TaHfSi2 in #59 / PET-OMAD-S (machine-learned potential) / cell volume V: 130.9 Å³ / number of formula units Z: 2
Li2InGaS4 in #82 / HSEsol / unit cell volume: 333.2 Å³ / number of formula units Z: 2
Ga7PSb6 in #119 / r²SCAN+SOC / unit-cell volume (28 atoms): 769.8 Å³
Sc2AsPO8 in I-4m2 / DFT-PBEsol / unit cell volume: 262.8 Å³ / number of atoms in the cell: 24
TiSi3O8 in #71 / SevenNet-l3i5 (machine-learned potential) / volume of the conventional unit cell (24 atoms): 206.9 Å³
SrInAlTe4 in #125 / DFT-PBEsol / unit-cell volume (14 atoms): 473.1 Å³
Mg2VO3 in #71 / PET-OMat-S+D3(BJ) (machine-learned potential) / cell volume: 117.1 Å³ / number of atoms in the cell: 12
Sm2MgPt2 in P4/mbm / DFT-r2SCAN / cell volume (10 atoms): 229.5 Å³ / volume per atom: 22.95 Å³
SnMgO2 in #11 / PBE+D3(BJ) / cell volume (8 atoms): 126.2 Å³
BaZnInPb2 in #107 / DFT-r2SCAN / unit cell volume: 301.2 Å³ / number of atoms in the cell: 10 / volume per atom: 30.12 Å³
KLiMgTe2 in #119 / N12-SX / volume of the unit cell (10 atoms): 305.1 Å³
Ag2CuNTe4 in #82 / DFT-PBEsol / volume of the conventional unit cell (Z = 2): 391.2 Å³ / volume per atom: 24.45 Å³
WTiV2O8 in #6 / DFT-PBE / unit-cell volume (12 atoms): 128.4 Å³
YNb5VSn6 in #35 / DFT-r2SCAN / cell volume V (26 atoms): 543.2 Å³
UGeO4 in #141 / PBEsol+U / unit cell volume: 328.7 Å³ / number of atoms in the cell: 24
CsTcBr6 in R-3m / DFT-r2SCAN / unit cell volume (hexagonal axes): 846.3 Å³ / number of formula units Z: 3 / volume per atom: 35.26 Å³
CrB-type NbB / PET-OMAD-S (machine-learned potential) / unit cell volume (8 atoms): 89.89 Å³
Mg2Sc2Te5 in #8 / DFT-r2SCAN / cell volume V: 2135 Å³ / number of atoms in the cell: 72
CuBiO2 in #62 / DFT-PBEsol / conventional cell volume: 228.9 Å³ / number of formula units Z: 4
Cd2HgS3 in #119 / revPBE / cell volume V (Z = 2): 326.2 Å³ / volume per atom: 27.19 Å³
MnPt15 in #221 / vdW-DF2 / cell volume (Z = 1): 278.8 Å³
hexagonal Pd2Si / DFT-PBEsol / unit cell volume (9 atoms): 124.8 Å³
Cs8Co3MnW2Re2N14 in #1 / DFT-r2SCAN / volume of the conventional unit cell (30 atoms): 627.0 Å³
Ga2TeSSe in Cc / DFT-r2SCAN / cell volume (20 atoms): 580.2 Å³ / volume per atom: 29.01 Å³